DFT results

| Compound | Symmetry | Functional | Effective hole mass along the crystallographic c axis [m₀] | Hole effective mass along the b axis [m₀] | mh* (⊥ bc plane) [m₀] |
|---|---|---|---|---|---|
| SrGaWO₅ | C2/c | r2SCAN+U | 0.87 | 25 | 32 |